Task: estimate the GGA-PBEsol result for tetragonal TiTa4Cr5 intermetallic (P4/mmm).
Answer: volume of the unit cell (10 atoms) 141.9 Å³ and volume per atom 14.19 Å³

Task: estimate the GGA-PBE result for orthorhombic KAg2SbSe4 (I222).
Answer: cell volume V 492.5 Å³ and number of formula units Z 2